Computed values

crystal; symmetry; case; theory; remark; result; measured
C10H2F4O2Te; P-1; -; DFT (LDA); doubtful: it includes the strain energy of another functional's geometry; formation enthalpy -0.43 eV per atom; -
Zr2MoCo; P4/mmm; -; DFT (r2SCAN); -; "volume dependence of the magnetic moment, ∂ln m/∂ln V 2.01; bulk modulus 140 GPa"; -
Ac2AgSbO6; C2/m; -; DFT (r2SCAN); -; "shortest Sb–O distance 1.99 Å; shortest Ag–O distance 2.37 Å; shortest Ac–O distance 2.48 Å"; -
RbAgGa2Cl8; P-3; -; r2SCAN+rVV10; -; "per-atom electron population of the occupied Ga(4p) states 1.5; per-atom electron population of the occupied Cl(3p) states 5.4; centre of gravity of the occupied Cl 3p states with respect to the top of the valence band -2.42 eV"; -
TlCoHfS3; P21/m; -; r2SCAN shifted to the HSE06 gap; -; "refractive index for 589 nm light polarised at an angle of 5° to the a-axis 2.96; refractive index at 589 nm for light polarized nearly perpendicular to the ab plane 3.11; refractive index n along [010] at λ = 589 nm 3.31"; -
TeSe(001) surface; P212121; t_film = 16.8 Å; DFT (LDA); doubtful: it includes the strain energy of another functional's geometry; surface energy σ 0.22 J m⁻²; -
K2ZnSiTe4(301) surface; I-42m; -; DFT (r2SCAN); -; surface energy σ 0.29 J m⁻²; -
tetragonal lanthanum vanadate(110) surface; -; terminated by 2 O, with LaV beneath, from the bulk band edges; DFT (r2SCAN); -; surface IP 7.68 eV; -
In2O3; R-3; -; r2SCAN+SOC; -; "spin-orbit-induced spin splitting in the valence band 0.00 meV; valence-band spin-splitting coefficient α 0.00 eV Å; energy separation of the spin-split conduction bands 0.00 meV; conduction band spin splitting parameter αc 0.00 eV Å"; -
BaCdP; C2/m; -; hybrid DFT (HSE06); -; "calculated direct band gap 1.12 eV; calculated fundamental gap including spin–orbit effects 0.87 eV"; -
Fr2VTeSe2; C2/m; -; r2SCAN+rVV10; -; "ΔE_hull 23 meV atom⁻¹; calculated density 5.36 g/cm³; ΔEf with SOC -1.125 eV per atom"; -
Li2CuBr4; C2/m; -; DFT (r2SCAN); -; cell volume per atom 23.1 Å³ per atom; -
MgO; P63mc; (10-10) surface, 11.3 Å film; DFT-PBEsol; -; surface electron affinity 3.10 eV; MgO (Fm-3m): surface electron affinity 1 eV
Cs3RbTe2; P-4m2; +1.5% biaxial strain in the (001) plane, other dimensions held; DFT-PBEsol; -; ε(0) 6.5; -
Ga2Al4P3Bi3; P-4m2; -; r2SCAN+D4; -; formation enthalpy -0.18 eV per atom; -
KReH2Br8; P-1; -; r2SCAN+rVV10; -; "ΔE_hull 33 meV atom⁻¹; atomisation energy per atom 2.71 eV per atom; calculated density 4.16 g/cm³; ΔEf with SOC -0.582 eV per atom"; -
Co5CuAl6; Cmmm; neutral Al vacancy (next to 6 Al, 6 Co and 2 Cu), cell size N_atoms = 36; DFT-PBEsol; doubtful: the result may have an error that comes from the set-up or the analysis; average outward displacement of the defect's nearest neighbors -0.038 Å; -
orthorhombic HfSi(110) on top of cubic FeSi(110); -; -; r2SCAN+rVV10 with HSE06 band edges; this method failed a lab check: a barrier's change between two metals on one substrate; "n-type Schottky barrier 0.78 eV; p-type Schottky barrier 0.67 eV"; -
Sr2RuCoSi2; P-4m2; -; DFT (r2SCAN); -; "density of states N(E) averaged over approximately EF ± 0.4 eV 0.541 states/eV per atom; polycrystalline shear modulus in the Voigt-Reuss-Hill approximation 30.17 GPa; E_Hill 71.14 GPa; elastic stiffness c11 138.4 GPa; elastic stiffness c12 30.13 GPa; elastic stiffness c13 14.53 GPa"; -
ZrAu2; I4/mmm; -; DFT (r2SCAN); -; "mean-field transition temperature TMF 129 K; magnon bandwidth W 311 meV"; -
CdC2O2N2H6I2; P-1; conduction-band electrons; r2SCAN+SOC; -; "Seebeck coefficient α for a doping density of 1e+18/cm³ at 300 K -607 uV/K; Seebeck coefficient α for a doping density of 1e+19/cm³ at 300 K -409 uV/K; Seebeck coefficient α for a doping density of 1e+20/cm³ at 300 K -214 uV/K; Seebeck coefficient α for a doping density of 1e+21/cm³ at 300 K -59 uV/K"; -
Cu2SnS3; Imm2; (010) surface, 17.1 Å film; DFT (LDA); doubtful: it includes the strain energy of another functional's geometry; surface energy σ 0.47 J m⁻²; -
GeSiSe3; C2/m; -; r2SCAN+rVV10; -; "C44 14.0 GPa; C55 16.8 GPa; C66 10.9 GPa; C15 2.4 GPa; C25 -8.3 GPa; C35 0.3 GPa"; -
thorium monoantimonide (ThSb); Fm-3m; (100) face, ThSb-terminated, with ThSb beneath; r2SCAN+rVV10; -; WF 3.48 eV; -
Li3Mn5Cr3O16; Cm; -; r2SCAN+U; -; "mean atoms-in-molecules (AIM) basin volume for Li 3.1 Å3; mean atoms-in-molecules (AIM) basin volume for Mn 6.7 Å3; mean atoms-in-molecules (AIM) basin volume for Cr 7.7 Å3; mean atoms-in-molecules (AIM) basin volume for O 12.9 Å3"; -
Ag8Au4Bi; Pmm2; -; DFT (r2SCAN); -; "Ag 4d contribution to N(EF) in states per eV per Ag atom 0.038; Au 5d contribution to N(EF) in states per eV per Au atom 0.072; Bi 6s contribution to N(EF) in states per eV per Bi atom 0.041; Bi 6p contribution to N(EF) in states per eV per Bi atom 0.61"; -
emplectite BiCuS2; -; temperature: 300, mass of: S, mass: 127.6; Boltzmann equation in r2SCAN+rVV10, with S's mass set to 127.6; -; "relative coherence contribution to the lattice thermal conductivity at 300 K (BTE, r2SCAN, one element's mass changed) 5.17 %; 4-phonon to total scattering rate ratio τ_4ph⁻¹/τ_tot⁻¹ for heat-carrying modes with one element's mass rescaled (phonon BTE, r2SCAN, 300 K) 11.1 %; phonon MFP at 50% κL accumulation at 300 K from the r2SCAN BTE with the atomic mass of one element modified 44.3 nm; lattice thermal conductivity along the a axis at 300 K from the Boltzmann transport equation in r2SCAN with the atomic mass of one element changed 2.06 W/m-K; b-direction κph at 300 K from the Peierls–Boltzmann equation at the r²SCAN level, with one element assigned a different atomic mass 2.68 W/m-K; r²SCAN Boltzmann transport lattice thermal conductivity κ_lat along c at 300 K with an artificial mass for one element 1.26 W/m-K"; -
Ga-for-Si substitution at the graded interface of SiO2 with (110)-oriented Si; -; areal density 1.59 × 10¹⁴ cm⁻²; DFT (r2SCAN); "energies inside the insulator are largely the cost of charging the slab; an idealized interface; this method failed its lab check"; "E(Si site, interior of Si) − E(main interface site) 0.12 eV; energy on the substitutional site in the fifth atomic layer of Si relative to the main interface site 0.12 eV; site energy when replacing a host atom in the second silicon atomic layer, with the main interface site taken as zero 0.00 eV; total energy with the impurity replacing Si in the first atomic layer of Si minus that with it at the main interface site 0.27 eV; E_rel (Si site, SiO2 interior, main interface site = 0) 4.77 eV; energy change on moving from the main interface site to an interstitial site in the interior of SiO2 2.02 eV"; -
SrSc2O4; Pnma; Sr on Sc's site, site 4c at 0.07 0.25 0.39, in the growth that favours it most; r2SCAN with HSE06 band edges; further charges may be stable; "E_form at the VBM (q = +1) 2.71 eV; E_form at the VBM (q = 0) 1.99 eV; E_form at the VBM (q = -1) 3.02 eV"; -
SrPdZrS3; P21/m; -; DFT (r2SCAN); -; "plasma energy 0.73 eV; rms electron group velocity at EF 1.92 ×10⁵ m/s; electrical resistivity times electron MFP 197 ×10⁻¹⁶ Ω m²; ωp,min 0.55 eV; highest plasma frequency ωp in any direction 0.83 eV; product of bulk resistivity and mean free path (ρ0λ) along the optimal axis 142 ×10⁻¹⁶ Ω m²"; -
Hf3PtSe8; P-3m1; +1.6% (0001) biaxial strain; HSEsol+SOC; -; calculated bandgap energy 0.70 eV; -
La2Pd2SiAs; P-6m2; -; DFT-PBEsol; -; bulk modulus B 101 GPa; -